Formula & Symmetry & Case & Theory & Result \\
\hline
HfIrAl2 & Cmcm & - & r²SCAN & reflectance at 450 nm 47 %; reflectance at 550 nm 53 %; reflectance at 633 nm 55 %; reflectance at 650 nm 56 % \\
GaSnIrS2 & Cm & - & r²SCAN shifted to the HSE06 gap & theoretical absorption onset energy minus bandgap 0.11 eV; energy at which direct absorption first reaches 10 per micrometre 2.39 eV; linear absorption coefficient (direct transitions, 589 nm) 5.1 per μm; ideal solar cell efficiency for a 0.5 μm thick absorber with direct absorption only 28.4 % \\
MgRh$_2$B & Pmma & - & r²SCAN & D(E$_F$) 0.30 per eV per atom \\
defect chalcopyrite HgAl$_2$S$_4$ & - & conduction-band electrons & r²SCAN with spin–orbit coupling & Seebeck coefficient (1e+18 cm⁻³ doping, 600 K) -428 μV/K; Seebeck coefficient (1e+19 cm⁻³ doping, 600 K) -236 μV/K; Seebeck coefficient (1e+20 cm⁻³ doping, 600 K) -88 μV/K \\